First-principles data

crystal & space group & method & result \\
\hline
VPdPt$_{14}$ & P4/mmm & r2SCAN meta-GGA & unit-cell volume 241.9 Å³; number of atoms in the cell 16; volume per atom 15.12 Å³ \\
KTiF$_5$ & Immm & BLYP+U & volume of the conventional unit cell 271.2 Å³; number of formula units Z 2 \\
Sn4SSeTe2 & P4/mmm & DFT (PBEsol) & unit cell volume 226.1 Å³; number of atoms in the cell 8 \\
MnCo$_2$B$_4$ & Immm & DFT (PBEsol) & volume of the unit cell (14 atoms) 104.5 Å³ \\